orthorhombic SnAg2SiTe4 (No. 42) | HSE06 + SOC | undoped Seebeck coefficient with scattering by density of states (600 K) -548 μV/K | undoped Seebeck coefficient with scattering by density of states (900 K) -373 μV/K
CuIn3P2Te2 (P-4m2) | HSE06 + SOC | undoped Seebeck coefficient with scattering by density of states (600 K) -568 μV/K | undoped Seebeck coefficient with scattering by density of states (900 K) -378 μV/K
hexagonal Al5W (No. 182) | HSE06 + SOC | undoped Seebeck coefficient with scattering by density of states (600 K) 24 μV/K | undoped Seebeck coefficient with scattering by density of states (900 K) 28 μV/K
trigonal Zn3CdO4 (No. 156) | r2SCAN + SOC (remark: The undoped crystal's own electrons and holes change the coefficient by 10 μV/K or more up to 10¹⁸ per cm³ at 600 K and up to 10¹⁹ at 900 K, and the second set's often at heavier doping and lower temperature too. Those values, of which some even have their sign reversed, hang on the gap, and on giving electrons and holes the same relaxation time. r2SCAN usually makes a gap too narrow. HSE06 gives these bands a gap of 1.70 eV) | undoped Seebeck coefficient with scattering by density of states (600 K) -434 μV/K | undoped Seebeck coefficient with scattering by density of states (900 K) -277 μV/K
orthorhombic Sn4CaTe5 (No. 71) | r2SCAN + SOC (remark: The undoped crystal's own electrons and holes change the coefficient by 10 μV/K or more up to 10¹⁸ per cm³ at 600 K and up to 10¹⁹ at 900 K, and the second set's often at heavier doping and lower temperature too. Those values hang on the gap, and on giving electrons and holes the same relaxation time. r2SCAN usually makes a gap too narrow. HSE06 gives these bands a gap of 0.40 eV) | undoped Seebeck coefficient with scattering by density of states (300 K) 278 μV/K | undoped Seebeck coefficient with scattering by density of states (600 K) 195 μV/K | undoped Seebeck coefficient with scattering by density of states (900 K) 136 μV/K
orthorhombic CdSr2As2 (No. 36) | HSE06 + SOC | undoped Seebeck coefficient with scattering by density of states (600 K) -985 μV/K | undoped Seebeck coefficient with scattering by density of states (900 K) -668 μV/K
monoclinic TeSe5 (No. 5) | HSE06 + SOC | undoped Seebeck coefficient with scattering by density of states (900 K) -575 μV/K
rhombohedral AlGaO2 (No. 166) | r2SCAN + SOC (remark: The undoped crystal's own electrons and holes change the coefficient by 10 μV/K or more up to 10¹⁹ per cm³ at 300 K, up to 10²⁰ at 600 K and up to 10²⁰ at 900 K, and the second set's often at heavier doping and lower temperature too. Those values hang on the overlap, and on giving electrons and holes the same relaxation time. r2SCAN can close a real gap. HSE06 gives these bands a gap of 0.08 eV) | undoped Seebeck coefficient with scattering by density of states (300 K) 113 μV/K | undoped Seebeck coefficient with scattering by density of states (600 K) 94 μV/K | undoped Seebeck coefficient with scattering by density of states (900 K) 79 μV/K
HgGeTe (P3m1) | r2SCAN + SOC (remark: The undoped crystal's own electrons and holes change the coefficient by 10 μV/K or more up to 10²¹ per cm³ at 300 K, up to 10²¹ at 600 K and up to 10²¹ at 900 K, and the second set's often at heavier doping and lower temperature too. Those values, of which some even have their sign reversed, hang on the overlap, and on giving electrons and holes the same relaxation time. r2SCAN can close a real gap. HSE06 gives these bands no gap) | undoped Seebeck coefficient with scattering by density of states (300 K) -6 μV/K | undoped Seebeck coefficient with scattering by density of states (600 K) -9 μV/K | undoped Seebeck coefficient with scattering by density of states (900 K) -12 μV/K
LuB2C2 (P4/mbm) | HSE06 + SOC | undoped Seebeck coefficient with scattering by density of states (300 K) 1 μV/K | undoped Seebeck coefficient with scattering by density of states (600 K) 2 μV/K | undoped Seebeck coefficient with scattering by density of states (900 K) 2 μV/K
LuAuSi (P-6m2) | HSE06 + SOC | undoped Seebeck coefficient with scattering by density of states (300 K) 52 μV/K | undoped Seebeck coefficient with scattering by density of states (600 K) 66 μV/K | undoped Seebeck coefficient with scattering by density of states (900 K) 62 μV/K
chalcopyrite InAlAs2 (I-42d) | HSE06 + SOC | undoped Seebeck coefficient with scattering by density of states (900 K) -874 μV/K
stibnite Sb2S3 (No. 62) | HSE06 + SOC | undoped Seebeck coefficient with scattering by density of states (900 K) -592 μV/K
hexagonal Zr2N2S (No. 194) | r2SCAN + SOC (remark: The undoped crystal's own electrons and holes change the coefficient by 10 μV/K or more up to 10¹⁸ per cm³ at 900 K, and the second set's often at heavier doping and lower temperature too. Those values hang on the gap, and on giving electrons and holes the same relaxation time. r2SCAN usually makes a gap too narrow. HSE06 gives these bands a gap of 1.43 eV) | undoped Seebeck coefficient with scattering by density of states (600 K) 153 μV/K
monoclinic Ga2Cu2TeS3 (No. 5) | HSE06 + SOC | undoped Seebeck coefficient with scattering by density of states (900 K) -963 μV/K
CrB-type SrSi | r2SCAN + SOC (remark: The undoped crystal's own electrons and holes change the coefficient by 10 μV/K or more up to 10²¹ per cm³ at 300 K, up to 10²¹ at 600 K and up to 10²¹ at 900 K, and the second set's often at heavier doping and lower temperature too. Those values, of which some even have their sign reversed, hang on the overlap, and on giving electrons and holes the same relaxation time. r2SCAN can close a real gap) | undoped Seebeck coefficient with scattering by density of states (300 K) 12 μV/K | undoped Seebeck coefficient with scattering by density of states (600 K) 22 μV/K | undoped Seebeck coefficient with scattering by density of states (900 K) 27 μV/K
kesterite SnZnAg2Te4 | HSE06 + SOC | undoped Seebeck coefficient with scattering by density of states (600 K) -556 μV/K | undoped Seebeck coefficient with scattering by density of states (900 K) -351 μV/K
half-Heusler IrTiAs (No. 216) | r2SCAN + SOC (remark: The undoped crystal's own electrons and holes change the coefficient by 10 μV/K or more up to 10¹⁸ per cm³ at 900 K, and the second set's often at heavier doping and lower temperature too. Those values hang on the gap, and on giving electrons and holes the same relaxation time. r2SCAN usually makes a gap too narrow. HSE06 gives these bands a gap of 1.42 eV) | undoped Seebeck coefficient with scattering by density of states (600 K) -353 μV/K | undoped Seebeck coefficient with scattering by density of states (900 K) -43 μV/K
Al5P3Se3 (Pmm2) | HSE06 + SOC | undoped Seebeck coefficient with scattering by density of states (900 K) -768 μV/K
triclinic Ag6SeSF2 (No. 1) | r2SCAN + SOC (remark: The undoped crystal's own electrons and holes change the coefficient by 10 μV/K or more up to 10¹⁸ per cm³ at 600 K and up to 10¹⁹ at 900 K, and the second set's often at heavier doping and lower temperature too. Those values, of which some even have their sign reversed, hang on the gap, and on giving electrons and holes the same relaxation time. r2SCAN usually makes a gap too narrow. HSE06 gives these bands a gap of 1.28 eV) | undoped Seebeck coefficient with scattering by density of states (600 K) -579 μV/K | undoped Seebeck coefficient with scattering by density of states (900 K) -403 μV/K
rock-salt NdSb | r2SCAN + SOC (remark: The undoped crystal's own electrons and holes change the coefficient by 10 μV/K or more up to 10²¹ per cm³ at 300 K, up to 10²¹ at 600 K and up to 10²¹ at 900 K, and the second set's often at heavier doping and lower temperature too. Those values, of which some even have their sign reversed, hang on the overlap, and on giving electrons and holes the same relaxation time. r2SCAN can close a real gap. In the DFT code and without spin-orbit coupling, HSE06 gives these bands no gap) | undoped Seebeck coefficient with scattering by density of states (300 K) -3 μV/K | undoped Seebeck coefficient with scattering by density of states (600 K) -7 μV/K | undoped Seebeck coefficient with scattering by density of states (900 K) -9 μV/K
hexagonal NbKS2 (No. 194) | r2SCAN + SOC (remark: The undoped crystal's own electrons and holes change the coefficient by 10 μV/K or more up to 10¹⁸ per cm³ at 900 K, and the second set's often at heavier doping and lower temperature too. Those values hang on the gap, and on giving electrons and holes the same relaxation time. r2SCAN usually makes a gap too narrow. HSE06 gives these bands a gap of 1.29 eV) | undoped Seebeck coefficient with scattering by density of states (600 K) 769 μV/K | undoped Seebeck coefficient with scattering by density of states (900 K) 498 μV/K
trigonal Zn2TeSe (No. 156) | HSE06 + SOC | undoped Seebeck coefficient with scattering by density of states (600 K) -941 μV/K | undoped Seebeck coefficient with scattering by density of states (900 K) -658 μV/K
tetragonal AgTbSe2 (No. 109) | r2SCAN + SOC (remark: The undoped crystal's own electrons and holes change the coefficient by 10 μV/K or more up to 10¹⁸ per cm³ at 900 K, and the second set's often at heavier doping and lower temperature too. Those values hang on the gap, and on giving electrons and holes the same relaxation time. r2SCAN usually makes a gap too narrow. In the DFT code and without spin-orbit coupling, HSE06 gives these bands a gap of 1.43 eV) | undoped Seebeck coefficient with scattering by density of states (600 K) -786 μV/K | undoped Seebeck coefficient with scattering by density of states (900 K) -506 μV/K
tetragonal SnPb3Te4 (No. 123) | r2SCAN + SOC (remark: The undoped crystal's own electrons and holes change the coefficient by 10 μV/K or more up to 10¹⁹ per cm³ at 300 K, up to 10¹⁹ at 600 K and up to 10²⁰ at 900 K, and the second set's often at heavier doping and lower temperature too. Those values, of which some even have their sign reversed, hang on the gap, and on giving electrons and holes the same relaxation time. r2SCAN usually makes a gap too narrow. HSE06 gives these bands a gap of 0.06 eV) | undoped Seebeck coefficient with scattering by density of states (600 K) -65 μV/K | undoped Seebeck coefficient with scattering by density of states (900 K) -56 μV/K
Nb2Ru3Si2 (R3m) | HSE06 + SOC | undoped Seebeck coefficient with scattering by density of states (600 K) -506 μV/K | undoped Seebeck coefficient with scattering by density of states (900 K) -373 μV/K
rhombohedral NdCsTe2 (No. 166) | r2SCAN + SOC | undoped Seebeck coefficient with scattering by density of states (600 K) 530 μV/K | undoped Seebeck coefficient with scattering by density of states (900 K) 262 μV/K
CdI2-type HfS2 | HSE06 + SOC | undoped Seebeck coefficient with scattering by density of states (900 K) 191 μV/K
half-Heusler SnPdHf (No. 216) | r2SCAN + SOC (remark: The undoped crystal's own electrons and holes change the coefficient by 10 μV/K or more up to 10¹⁹ per cm³ at 600 K and up to 10²⁰ at 900 K, and the second set's often at heavier doping and lower temperature too. Those values, of which some even have their sign reversed, hang on the gap, and on giving electrons and holes the same relaxation time. HSE06 gives these bands a gap of 0.57 eV) | undoped Seebeck coefficient with scattering by density of states (300 K) -319 μV/K | undoped Seebeck coefficient with scattering by density of states (600 K) -148 μV/K | undoped Seebeck coefficient with scattering by density of states (900 K) -94 μV/K
monoclinic Pt3Sr2O8 (No. 12) | r2SCAN + SOC (remark: The undoped crystal's own electrons and holes change the coefficient by 10 μV/K or more up to 10¹⁸ per cm³ at 900 K, and the second set's often at heavier doping and lower temperature too. Those values hang on the gap, and on giving electrons and holes the same relaxation time. r2SCAN usually makes a gap too narrow. HSE06 gives these bands a gap of 2.90 eV) | undoped Seebeck coefficient with scattering by density of states (900 K) -216 μV/K
orthorhombic BiSr3As (No. 59) | HSE06 + SOC | undoped Seebeck coefficient with scattering by density of states (600 K) -649 μV/K | undoped Seebeck coefficient with scattering by density of states (900 K) -394 μV/K
monoclinic GaAgOS (No. 14) | r2SCAN + SOC (remark: The undoped crystal's own electrons and holes change the coefficient by 10 μV/K or more up to 10¹⁸ per cm³ at 900 K, and the second set's often at heavier doping and lower temperature too. Those values hang on the gap, and on giving electrons and holes the same relaxation time. r2SCAN usually makes a gap too narrow. HSE06 gives these bands a gap of 1.91 eV) | undoped Seebeck coefficient with scattering by density of states (900 K) -666 μV/K